| compound | symmetry | theory | result |
|---|---|---|---|
| Ba3GeO | Pnma | r2SCAN+rVV10 | mean force-constant self-term for Ba 61 N/m; mean force-constant self-term for Ge 49 N/m; mean force-constant self-term for O 58 N/m |
| CoAl2O4 | Fd-3m | r2SCAN+U | mean force-constant self-term for Co 229 N/m; mean force-constant self-term for Al 326 N/m; mean force-constant self-term for O 277 N/m |
| KCr3Se3 | P63/m | r²SCAN | mean force-constant self-term for K 20 N/m; mean force-constant self-term for Cr 131 N/m; mean force-constant self-term for Se 110 N/m |
| cubic MoZn$_6$ | #225 | r²SCAN | mean force-constant self-term for Mo 243 N/m; mean force-constant self-term for Zn 83 N/m |
| tetragonal GeVO$_4$ | #82 | r2SCAN+U | mean force-constant self-term for Ge 563 N/m; mean force-constant self-term for V 555 N/m; mean force-constant self-term for O 272 N/m |
| orthorhombic TiVO$_4$ | #31 | r2SCAN+U | mean force-constant self-term for Ti 326 N/m; mean force-constant self-term for V 393 N/m; mean force-constant self-term for O 224 N/m |
| La3Al5O12 | Ia-3d | r²SCAN | mean force-constant self-term for La 251 N/m; mean force-constant self-term for Al 342 N/m; mean force-constant self-term for O 221 N/m |